compound & symmetry & method & result \\
\hline
trigonal Cs$_3$Bi$_2$I$_6$Cl$_3$ & P$\bar{3}$m1, trigonal & r²SCAN+rVV10 & 5p orbital population per Cs atom (occupied states) 6.0; DOS-weighted average of E − E$_{VBM}$ over occupied Cs 5p states -7.41 eV; 6s orbital population per Bi atom (occupied states) 2.0; DOS-weighted average of E − E$_{VBM}$ over occupied Bi 6s states -9.87 eV; 6p orbital population per Bi atom (occupied states) 2.2; 5p orbital population per I atom (occupied states) 5.4 \\
SrPt2AlSi & P4/nmm & r2SCAN meta-GGA & 5d orbital population per Pt atom (occupied states) 9.1; occupied Pt 5d band center relative to the Fermi level -3.99 eV; 3p orbital population per Al atom (occupied states) 2.2; occupied Al 3p band center relative to the Fermi level -3.48 eV; 3p orbital population per Si atom (occupied states) 3.0; occupied Si 3p band center relative to the Fermi level -3.99 eV \\
trigonal KNaThCl$_6$ & P$\bar{3}$1c, trigonal & r²SCAN+rVV10 & 3p orbital population per K atom (occupied states) 6.0; DOS-weighted average of E − E$_{VBM}$ over occupied K 3p states -10.66 eV; 6d orbital population per Th atom (occupied states) 2.0; 5f orbital population per Th atom (occupied states) 0.6; DOS-weighted average of E − E$_{VBM}$ over occupied Th 5f states -0.54 eV; 3p orbital population per Cl atom (occupied states) 5.5 \\
BaMg2IrGa & P4/mmm & r2SCAN meta-GGA & 5p orbital population per Ba atom (occupied states) 6.0; occupied Ba 5p band center relative to the Fermi level -14.33 eV; 5d orbital population per Ir atom (occupied states) 8.5; occupied Ir 5d band center relative to the Fermi level -2.71 eV; 4s orbital population per Ga atom (occupied states) 1.5; occupied Ga 4s band center relative to the Fermi level -6.24 eV \\
orthorhombic Pb$_6$LaO$_7$Br & Cmcm, orthorhombic & r²SCAN+rVV10 & 6s orbital population per Pb atom (occupied states) 1.7; DOS-weighted average of E − E$_{VBM}$ over occupied Pb 6s states -6.00 eV; 6p orbital population per Pb atom (occupied states) 1.2; DOS-weighted average of E − E$_{VBM}$ over occupied Pb 6p states -2.69 eV; 5d orbital population per La atom (occupied states) 1.0; DOS-weighted average of E − E$_{VBM}$ over occupied La 5d states -2.92 eV \\
tetragonal Cs$_2$TcI$_5$Br & I4mm, tetragonal & r²SCAN+rVV10 & 4p orbital population per Br atom (occupied states) 5.4; DOS-weighted average of E − E$_{VBM}$ over occupied Br 4p states -2.21 eV \\
hcp samarium & P6$_3$/mmc, hexagonal & r2SCAN meta-GGA & 5d orbital population per Sm atom (occupied states) 2.1; occupied Sm 5d band center relative to the Fermi level -1.00 eV \\
triclinic C$_{12}$H$_{17}$NO$_4$ & P$\bar{1}$, triclinic & r²SCAN+rVV10 & 2p orbital population per N atom (occupied states) 1.9; DOS-weighted average of E − E$_{VBM}$ over occupied N 2p states -7.82 eV \\